When Al1 La3 O1 (space group Pm-3m, no. 221) is calculated with r2SCAN+rVV10, the volume is 25 Å³/atom.
We ran HSE06 on the AlAs(110)/CuInS2(110) heterojunction, fit 3 (remark: this method missed its lab check) and found that its valence offset (film less substrate) is 0.06 eV and its conduction offset (film less substrate) is 0.84 eV.
We ran r2SCAN on Mg8 Zr1 (space group I4/mmm, no. 139) and found that its absorption of a small sphere in water (400 to 700 nm) is 8.9 μm²/μm³ and its absorption of a small sphere in water (700 to 1350 nm) is 3.0 μm²/μm³.
We ran r2SCAN+rVV10 with HSE06 band edges on Se vacancy in K2GeSe3 (space group P-1) (site 2i at 0.37 0.81 0.92) (remark: further charges may be stable) and found that its unpaired electrons (charge +2) is 0.00, its unpaired electrons (charge +1) is 1 and its unpaired electrons (charge 0) is 0.00.
When Pt7 Sb4 Sm3 (space group C2/m, no. 12) is calculated with r2SCAN, the plasma frequency is 3.14 eV, the rms Fermi velocity is 4.23 ×10⁵ m/s, the resistivity times mean free path is 22.6 ×10⁻¹⁶ Ω m², the lowest plasma frequency is 2.22 eV, the highest plasma frequency is 4.01 eV and the resistivity times mean free path along best axis is 14.8 ×10⁻¹⁶ Ω m².
When silicon(II) sulfide (SiS) (space group Cmc2_1, no. 36) is calculated with HSE06+D3, the highest vibration at Γ, without the longitudinal shift, in HSE06 is 617 cm⁻¹, the share of the strongest infrared line in the strength of all, in HSE06 is 85 %, the strength of the strongest infrared line in HSE06 is 383 km/mol per formula unit, the strength per volume of all the infrared lines in HSE06 is 10.56 km/mol per Å³ and the frequency of the strongest infrared line in HSE06 is 491 cm⁻¹.
We ran r2SCAN+rVV10 on Ag1 Te2 Tl3 (space group P2_1/c, no. 14) and found that its field gradient Vzz (Ag) is 3.93 ×10²¹ V/m² and its field gradient's asymmetry (Ag) is 0.24.
We ran r2SCAN on Mg2C (space group Fm-3m) and found that its density is 2.53 g/cm³, its energy above competing phases is 161 meV/atom and its cohesive energy is 3.52 eV/atom. Measurements on it find a density of 2.503 g/cm³ (cubic).
We ran r2SCAN on Ga1 La2 Mg1 S5 (space group Cmc2_1, no. 36) and found that its plasma frequency is 2.31 eV, its rms Fermi velocity is 4.64 ×10⁵ m/s, its resistivity times mean free path is 46.7 ×10⁻¹⁶ Ω m², its lowest plasma frequency is 0.52 eV, its highest plasma frequency is 3.75 eV and its resistivity times mean free path along best axis is 18.0 ×10⁻¹⁶ Ω m².
We ran r2SCAN on Ga3 Mg1 Y2 Zn4 (space group P-4m2, no. 115) and found that its reflectance (450 nm) is 53 %, its reflectance (550 nm) is 54 %, its reflectance (633 nm) is 54 % and its reflectance (650 nm) is 55 %.
When the V(Y) defect in Cu1 O6 Y3 (space group P-1, no. 2) (crystallographic site 2i, (x, y, z) = (0.39, 0.47, 0.73)) is calculated with r2SCAN with HSE06 band edges (remark: further charges may be stable), the unpaired electrons (charge +2) is 1, the unpaired electrons (charge +1) is 2, the unpaired electrons (charge 0) is 1, the unpaired electrons (charge -1) is 0.00, the unpaired electrons (charge -2) is 1 and the unpaired electrons (charge -3) is 0.00.
When Ti2TaCo3 (space group Imma) is calculated with r2SCAN, the plasma frequency is 3.51 eV, the rms Fermi velocity is 3.29 ×10⁵ m/s, the resistivity times mean free path is 14.7 ×10⁻¹⁶ Ω m², the lowest plasma frequency is 3.47 eV, the highest plasma frequency is 3.59 eV and the resistivity times mean free path along best axis is 14.2 ×10⁻¹⁶ Ω m².
We ran r2SCAN on MoNi3Pt4 (space group I4/mmm) and found that its nearest neighbours (Ni–Pt) is 2.63 Å and its nearest neighbours (Mo–Pt) is 2.68 Å.
When Al16 Ba8 O31 (space group C2, no. 5) is calculated with r2SCAN, the shear modulus is 44 GPa and the Young's modulus is 113 GPa.
When As1 Pt1 Si1 (space group Pbca, no. 61) is calculated with r2SCAN, the energy above hull is 0.0 meV/atom, the cohesive energy is 4.96 eV/atom, the density is 9.58 g/cm³ and the formation energy with spin-orbit coupling is -0.548 eV/atom.
We ran r2SCAN on Cr2Cu5Ga3 (space group P4/mmm) and found that its largest atomic moment is 3.30 μB, its magnetisation is 0.00 T, its size of the spin polarisation at Fermi level is 0.00 % and its lead of parallel spins over the best other order is -171 meV per magnetic atom.
We ran r2SCAN on Al4 Ni3 Ru1 (space group P4/mmm, no. 123) and found that its mean Bader charge (Ni) is -1.69 e, its mean Bader charge (Ru) is -2.54 e and its mean Bader charge (Al) is 1.90 e.
We ran HSE06 on hexagonal copper monoselenide and found that its lattice constant a is 4.023 Å and its lattice constant c is 17.375 Å. In experiments on CuSe (P63/mmc), a = 3.94, c = 17.26 Å (hexagonal).
We ran r2SCAN+U on Cr1 Ir1 O4 (space group I4_1md, no. 109) and found that its magnetic moment is 0.0 μB/atom.
We ran r2SCAN+SOC on C1 N4 Ta3 W2 (space group P3m1, no. 156) and found that its computed band gap is 0.0 eV.
We ran r2SCAN shifted to the HSE06 gap on Ag1 Pu1 S3 Tl1 (space group Cmcm, no. 63) and found that its computed onset above band gap is 0.40 eV, its onset of direct absorption at 10 per μm is 1.46 eV, its direct absorption at 589 nm is 21 per μm and its efficiency of an ideal solar cell 0.5 μm thick by direct absorption is 19.5 %.
When the In0.125Al0.875As0.0625P0.9375/In0.0625Ga0.9375P0.6875Sb0.3125 interface, coherently strained to (001)-oriented GaAs is calculated with HSE06+SOC, the electron barrier from the first layer into the second is 0.584 eV, the hole barrier from the first layer into the second is -1.051 eV, the computed first layer's gap is 1.947 eV and the computed second layer's gap is 1.480 eV.
We ran r2SCAN on Mo2 Ru1 Se4 (space group P-1, no. 2) and found that its elastic constant (C44) is 17.7 GPa, its elastic constant (C55) is 20.2 GPa, its elastic constant (C66) is 21.3 GPa, its elastic constant (C14) is 1.8 GPa, its elastic constant (C15) is 2.0 GPa and its elastic constant (C16) is -2.0 GPa.
When Ag1 Li1 S4 Sc2 (space group Ima2, no. 46) is calculated with MS2 (remark: doubtful: it includes the strain energy of another functional's geometry), the formation energy is -1.6 eV/atom.
When Mn2 Ta1 Ti1 (space group P4/mmm, no. 123) is calculated with r2SCAN, the reflectance (450 nm) is 58 %, the reflectance (550 nm) is 55 %, the reflectance (633 nm) is 53 % and the reflectance (650 nm) is 52 %.
When In2 Ni1 O6 Ti1 (space group R3, no. 146) is calculated with HSE06, the computed band gap is 3.9 eV.
We ran r2SCAN+rVV10 on C12H24MnN6O8 (space group P-1) and found that its magnetic moment is 0.1 μB/atom.
When B6 Mn1 Sc2 (space group Pbam, no. 55) is calculated with r2SCAN, the resistivity times mean free path along worst axis is 70.7 ×10⁻¹⁶ Ω m².
When Ag1 Br6 Ca2 Na1 (space group R3, no. 146) is calculated with r2SCAN, the static dielectric constant is 7.
When O3 Rb2 Sn2 (space group I2_13, no. 199) is calculated with r2SCAN+rVV10, the magnetic moment is 0.0 μB/atom.
When Hf1 Ni1 Rh2 (space group P4/mmm, no. 123) is calculated with HSE06, the lowest optical phonon at the zone centre (negative if imaginary) is 137.9 cm⁻¹.
We ran r2SCAN on the 121Sb Mössbauer spectrum of Cl3 F2 K2 Sb1 (space group P2_12_12_1, no. 19) and found that its isomer shift against InSb (Sb) is -7.19 mm/s, its quadrupole coupling (Sb) is 9.89 mm/s, its field gradient Vzz (Sb) is -22.6 ×10²¹ V/m² and its field gradient's asymmetry (Sb) is 0.17.